compound & space group & method & remark & result & measured \\
\hline
Mg3NBi & Pm-3m & PET-OMAD-S (machine-learned potential) & - & wavenumber of the lowest-lying optical phonon at the Brillouin zone centre (negative if imaginary) 137.9 1/cm; αV/3 (300 K) 14.49 ×10⁻⁶ K⁻¹; Grüneisen γ(300 K) 1.521; heat capacity Cp at 300 K 112.65 J/(mol K); entropy at 298.15 K 137.60 J/(mol K) & - \\
Y2In3Sn3 & Pmmm & DFT-r2SCAN & - & energy above the convex hull 27 meV atom⁻¹; E_coh 3.63 eV/atom; Fermi-level density of states 0.43 per eV per atom; unenhanced Sommerfeld coefficient γ 8.16 mJ/(mol K²); mass density 7.21 g/cm3; ΔEf with SOC -0.479 eV/atom & - \\
Mo₅Rh₄Pd & P4/mmm, tetragonal & DFT-r2SCAN & - & energy above the convex hull 28 meV atom⁻¹; E_coh 5.54 eV/atom; Fermi-level density of states 0.58 per eV per atom; unenhanced Sommerfeld coefficient γ 13.8 mJ/(mol K²); mass density 11.36 g/cm3 & - \\
tetragonal KN₃ & - & DFT-r2SCAN & - & vibrational entropy at 50 K 10.8 J/(mol K); vibrational entropy at 100 K 36.4 J/(mol K); vibrational entropy at 200 K 76.0 J/(mol K); vibrational entropy at 298 K 103.2 J/(mol K); vibrational entropy at 600 K 158.0 J/(mol K); vibrational entropy at 1000 K 203.2 J/(mol K) & standard entropy 85.98 J/(mol K) (tetragonal F5_2 type, 298 K) \\
RaCeMn₂O₅ & P4/mmm, tetragonal & r2SCAN+U & - & energy above the convex hull 0.0 meV atom⁻¹; Fermi-level density of states 0.36 per eV per atom; unenhanced Sommerfeld coefficient γ 7.65 mJ/(mol K²); mass density 7.33 g/cm3; D(EF) with spin-orbit interaction 0.36 per eV per atom & - \\
Ag₉In₄ with Au substituted for 4 of the 36 Ag atoms and Sb for 3 of the 16 In atoms & - & DFT-r2SCAN & it fails the test of stability & relative formation volume -5.70 %; formation energy -0.0445 eV/atom; energy above competing phases 0.063 eV/atom & - \\
Mg6In2N & Fm-3m & DFT-r2SCAN & - & vibrational entropy at 50 K 25.2 J/(mol K); vibrational entropy at 100 K 84.6 J/(mol K); vibrational entropy at 200 K 192.6 J/(mol K); vibrational entropy at 298 K 270.0 J/(mol K); vibrational entropy at 600 K 418.5 J/(mol K); vibrational entropy at 1000 K 531.9 J/(mol K) & - \\
Co2FeGe & P4/mmm & DFT-r2SCAN & - & energy above the convex hull 115 meV atom⁻¹; E_coh 4.59 eV/atom; Fermi-level density of states 0.23 per eV per atom; unenhanced Sommerfeld coefficient γ 2.16 mJ/(mol K²); mass density 8.67 g/cm3 & - \\
FeScF₆ & R3̄, rhombohedral & r2SCAN+U & - & vibrational entropy at 50 K 12.8 J/(mol K); vibrational entropy at 100 K 50.4 J/(mol K); vibrational entropy at 200 K 126.4 J/(mol K); vibrational entropy at 298 K 188.0 J/(mol K); vibrational entropy at 600 K 313.6 J/(mol K); vibrational entropy at 1000 K 412.8 J/(mol K) & - \\
Ra2Mn3Bi2O2 & I4/mmm & DFT-r2SCAN & - & energy above the convex hull 54 meV atom⁻¹; E_coh 3.82 eV/atom; Fermi-level density of states 0.02 per eV per atom; unenhanced Sommerfeld coefficient γ 0.54 mJ/(mol K²); mass density 8.19 g/cm3; ΔEf with SOC -1.267 eV/atom & - \\
Al & P4132 & DFT-r2SCAN & - & energy above the convex hull 77 meV atom⁻¹; E_coh 3.52 eV/atom; Fermi-level density of states 0.39 per eV per atom; unenhanced Sommerfeld coefficient γ 0.91 mJ/(mol K²); mass density 2.72 g/cm3 & Al (Fm-3m): cohesive energy 3.36 eV per atom (sublimation energy), Sommerfeld coefficient 1.38 mJ/(mol K²), density 2.7 g/cm³ (cast) \\
MgPtZn11 & C2/m & DFT-r2SCAN & - & energy above the convex hull 55 meV atom⁻¹; E_coh 1.95 eV/atom; Fermi-level density of states 0.29 per eV per atom; unenhanced Sommerfeld coefficient γ 9.0 mJ/(mol K²); mass density 7.95 g/cm3; ΔEf with SOC -0.135 eV/atom & - \\
InVTe₃ & P2₁/m, monoclinic & PET-OMat, harmonic, on a structure that the potential relaxed and DFT didn't & - & ω_upper/ω_lower of the lowest phonon gap (MLIP, 1 if none) 1.21; EZP (ML potential) 22.0 meV atom⁻¹; vibrational entropy at 298 K by a learned potential 215.5 J/(mol K) & - \\
Al6W5Ru & Immm & PBEsol+DMFT & - & linear specific heat coefficient γ 21.00 mJ/(mol K²) & - \\
TiSi₃O₈ & P2/m, monoclinic & DFT-PBEsol & - & wavenumber of the lowest-lying optical phonon at the Brillouin zone centre (negative if imaginary) 97.24 1/cm; αV/3 (300 K) 5.376 ×10⁻⁶ K⁻¹; Grüneisen γ(300 K) 1.432; heat capacity Cp at 300 K 187.0 J/(mol K); entropy at 298.15 K 130.2 J/(mol K) & - \\
CsGdP₄O₁₂ & P2₁/c, monoclinic & DFT-r2SCAN & - & vibrational entropy at 50 K 32 J/(mol K); vibrational entropy at 100 K 95 J/(mol K); vibrational entropy at 200 K 218 J/(mol K); vibrational entropy at 298 K 320 J/(mol K); vibrational entropy at 600 K 558 J/(mol K); vibrational entropy at 1000 K 765 J/(mol K) & - \\
HfPd₂Pt₅ & Fmmm, orthorhombic & DFT-r2SCAN & - & energy above the convex hull 29 meV atom⁻¹; E_coh 5.94 eV/atom; Fermi-level density of states 0.87 per eV per atom; unenhanced Sommerfeld coefficient γ 16.32 mJ/(mol K²); mass density 18.16 g/cm3; ΔEf with SOC -0.558 eV/atom & - \\
B2 AlRu & Pm-3m & PBEsol+DMFT & - & linear specific heat coefficient γ 4.562 mJ/(mol K²) & - \\
GdMgAg₂ & Fm3̄m, cubic & DFT-r2SCAN & - & energy above the convex hull 3 meV atom⁻¹; E_coh 3.12 eV/atom; Fermi-level density of states 0.71 per eV per atom; unenhanced Sommerfeld coefficient γ 6.64 mJ/(mol K²); mass density 7.66 g/cm3 & - \\
NiIr₂ & Immm, orthorhombic & DFT-r2SCAN & - & isochoric molar heat capacity at 50 K 18.6 J/(mol K); isochoric molar heat capacity at 100 K 48.0 J/(mol K); isochoric molar heat capacity at 200 K 66.3 J/(mol K); isochoric molar heat capacity at 298 K 70.8 J/(mol K); isochoric molar heat capacity at 600 K 73.8 J/(mol K); isochoric molar heat capacity at 1000 K 74.4 J/(mol K) & - \\
Al₂Si₂O₇ & C2/c, monoclinic & r2SCAN, harmonic, at constant volume & - & Cv (r2SCAN, harmonic, T = 298 K) 165 J/(mol K) & - \\
Y3VO6 & Cmc21 & r2SCAN+U & - & vibrational entropy at 50 K 10 J/(mol K); vibrational entropy at 100 K 44 J/(mol K); vibrational entropy at 200 K 127 J/(mol K); vibrational entropy at 298 K 199 J/(mol K); vibrational entropy at 600 K 353 J/(mol K); vibrational entropy at 1000 K 475 J/(mol K) & - \\
MgNi5As3 & Cmcm & DFT-r2SCAN & - & energy above the convex hull 46 meV atom⁻¹; E_coh 4.03 eV/atom; Fermi-level density of states 0.47 per eV per atom; unenhanced Sommerfeld coefficient γ 9.90 mJ/(mol K²); mass density 7.00 g/cm3 & - \\
Gd₄BCl₅ & C2/m, monoclinic & r2SCAN+rVV10 & - & energy above the convex hull 0.0 meV atom⁻¹; E_coh 4.97 eV/atom; Fermi-level density of states 0.06 per eV per atom; unenhanced Sommerfeld coefficient γ 1.5 mJ/(mol K²); mass density 5.44 g/cm3 & - \\